Simulation summary

* Bi4NbTi4 [I4/m, No. 87]: r²SCAN unit cell volume 420.7 Å³, number of atoms in the cell 18
* Pb2SSe [R-3m, No. 166]: PBEsol conventional cell volume (hexagonal axes) 648.3 Å³, number of formula units Z 6
* FeLaC2 [Cc, No. 9]: PBEsol cell volume V 211.9 Å³, number of atoms in the cell 16
* Ni4Ca2GeP3 [P-4m2, No. 115]: r²SCAN volume of the unit cell 146.3 Å³, number of atoms in the cell 10
* AlTa [P4/mmm, No. 123]: WC unit cell volume (2 atoms) 32.90 Å³
* AgAl [R-3m, No. 166]: EAM (force field) (remark: doubtful: it relaxed to a cell whose proportions differ from the given one's by over 8%) unit-cell volume (hexagonal axes) 99.86 Å³, number of atoms in the cell 6, volume per atom 16.64 Å³
* zirconium [Fm-3m, No. 225]: r²SCAN conventional cell volume 93.52 Å³, number of atoms in the cell 4
* Zn2PtMn [I4/mmm, No. 139]: r²SCAN volume of the conventional unit cell (8 atoms) 113.5 Å³